At the r²SCAN level, Ta₂FeB₂ [Immm, No. 71] shows a Curie temperature (Tc) of 485 K, a T_MFA of 617 K, a Weiss constant θ of 617 K, a spin-wave bandwidth of 250 meV, a spin wave stiffness parameter Dsw of 307 meV Å² and an Aex of 4.5 pJ/m. According to r²SCAN, Ti₅Co [P6₃/mmc, No. 194] has a Curie temperature (Tc) of 53 K, a T_MFA of 64 K, a Weiss constant θ of 64 K and a spin-wave bandwidth of 120 meV. At the r²SCAN level, Ba2NiPaO6 [Fm-3m] shows a Curie temperature (Tc) of 274 K, a T_MFA of 347 K and a Weiss constant θ of 347 K. According to r²SCAN+U+rVV10, KCrVCl₆ [P3̄1c, No. 163] has a Curie temperature (Tc) of 37 K, a T_MFA of 98 K, a Weiss constant θ of 98 K, a spin-wave bandwidth of 33 meV, a spin wave stiffness parameter Dsw of 12 meV Å² and an Aex of 0.13 pJ/m.